Calculations on Au11PdSr (space group C2/m) with r2SCAN yield a color coordinate L* of 80, a CIELAB red-green coordinate a* of 3, a CIELAB b* (+ yellow, − blue) of 8 and a C* (CIELAB color) of 9.
With r2SCAN, we obtain for Au4SrSi2 (space group Cmmm) a color coordinate L* of 76, a CIELAB red-green coordinate a* of 1, a CIELAB b* (+ yellow, − blue) of -4 and a C* (CIELAB color) of 4.
With r2SCAN, we obtain for Co2Ni (space group Immm) a color coordinate L* of 82, a CIELAB red-green coordinate a* of 4, a CIELAB b* (+ yellow, − blue) of -2 and a C* (CIELAB color) of 4.
With r2SCAN, we obtain for CmCuZnP2 (space group P3m1) a color coordinate L* of 71, a CIELAB red-green coordinate a* of 3, a CIELAB b* (+ yellow, − blue) of -1 and a C* (CIELAB color) of 3.
Calculations on SnPd2Sr (space group R-3m) with r2SCAN yield a color coordinate L* of 75, a CIELAB red-green coordinate a* of -1, a CIELAB b* (+ yellow, − blue) of 10 and a C* (CIELAB color) of 10.
With r2SCAN, we obtain for RhMo3Ti4 (space group Pmmm) a color coordinate L* of 80, a CIELAB red-green coordinate a* of 1, a CIELAB b* (+ yellow, − blue) of 3 and a C* (CIELAB color) of 3.
Calculations on ZnRh2Sr2 (space group Immm) with r2SCAN yield a color coordinate L* of 74, a CIELAB red-green coordinate a* of 1, a CIELAB b* (+ yellow, − blue) of 3 and a C* (CIELAB color) of 4.
With r2SCAN, we obtain for Al4AuPd3Y2 (space group P-4m2) a color coordinate L* of 83, a CIELAB red-green coordinate a* of 3, a CIELAB b* (+ yellow, − blue) of 17 and a C* (CIELAB color) of 18.
Calculations on BiTl3Te (space group P21/m) with r²SCAN+rVV10 yield a color coordinate L* of 78, a CIELAB red-green coordinate a* of 0.00, a CIELAB b* (+ yellow, − blue) of -2 and a C* (CIELAB color) of 2.
Calculations on GaPdZr (space group P-6m2) with r2SCAN yield a color coordinate L* of 76, a CIELAB red-green coordinate a* of 0.00, a CIELAB b* (+ yellow, − blue) of 1 and a C* (CIELAB color) of 1.
With r2SCAN, we obtain for Al3RuNb12 (space group Pmmm) a color coordinate L* of 84, a CIELAB red-green coordinate a* of 0.00, a CIELAB b* (+ yellow, − blue) of 4 and a C* (CIELAB color) of 4.
With r2SCAN, we obtain for AlErGe (space group Cmcm) a color coordinate L* of 77, a CIELAB red-green coordinate a* of 3, a CIELAB b* (+ yellow, − blue) of -1 and a C* (CIELAB color) of 4.